DFT (r2SCAN) run on LaAcBe2O5 (Cc) finished: net magnetic moment = 0.00 μB per formula unit
DFT (PBEsol) run on Al4Co5 (I4/mmm) finished: net magnetic moment = 4.63 μB per formula unit